Computed values

* ordered Cs0.25K0.25Na0.5ZnP [I4mm, no. 107]: N12 cell volume V 539.2 Å³, number of atoms in the cell 24, volume per atom 22.47 Å³
* FeGa2S5 (iron gallium sulfide) [P21, no. 4]: r²SCAN+rVV10 cell volume V 568.0 Å³, number of atoms in the cell 32, volume per atom 17.75 Å³